orthorhombic Ti₆FeCo in Amm2 | r2SCAN | average volume of titanium atoms by Bader partitioning 13.9 Å³ | average volume of iron atoms by Bader partitioning 20.7 Å³ | average volume of cobalt atoms by Bader partitioning 20.3 Å³
Nb4WSi3 in I4/mcm, (111) surface | r2SCAN | specific surface energy 2.5 J/m^2
LaPS4 in I41/acd, at 600 K | r²SCAN+rVV10 | intragrain lattice thermal conductivity along a for a grain size of 100 nm 0.88 W/(m K) | κL ∥ b (within one 100 nm grain) 0.88 W/(m K) | lattice thermal conductivity κL of an individual 100 nm crystallite along the c axis 0.90 W/(m K)
wurtsalt ZnZrN₂ in P3m1, hole-type charge carriers | r²SCAN+SOC | absolute Seebeck coefficient S(T = 300 K) at doping level N = 1e+18 cm⁻³ 518 uV/K | absolute Seebeck coefficient S(T = 300 K) at doping level N = 1e+19 cm⁻³ 323 uV/K | absolute Seebeck coefficient S(T = 300 K) at doping level N = 1e+20 cm⁻³ 145 uV/K | absolute Seebeck coefficient S(T = 300 K) at doping level N = 1e+21 cm⁻³ 48 uV/K
tetragonal Mg₃₀ZnNbO₃₂ in P4/mmm | r2SCAN | cell volume per atom 9 A^3/atom
monoclinic Eu₂Mo₃O₁₀(SeO₃)₂·H₂O in P2₁/m | r2SCAN | minimum H–O interatomic distance 0.98 Å | minimum Se–O interatomic distance 1.68 Å | minimum Mo–O interatomic distance 1.72 Å | minimum Eu–O interatomic distance 2.24 Å
glassy AlHfOxNy (Al:Hf = 83:17, O:N = 57:43) | r²SCAN+rVV10 (remark: a learned potential made the glass) | Cahill-Pohl lower limit to the thermal conductivity at room temperature 1.3 W/(m K) | Cahill–Pohl κ_min(T → ∞) 1.7 W/(m K) | longitudinal sound speed cL 7.18 km s⁻¹ | shear wave speed 3.95 km s⁻¹
cubic BaPtGe in P2₁3 | r2SCAN | electron-phonon coupling strength 0.19 | percentage of the electron-phonon coupling constant λ from the three lowest branches 15 % | superconducting transition temperature 0.00 K | Tc^aniso 0.00 K | Sommerfeld constant γ including the electron-phonon factor (1 + λ) 1.7 mJ/(K² mol of formula units) | sum of the spin-up and spin-down DOS at the Fermi energy 0.21 per eV per atom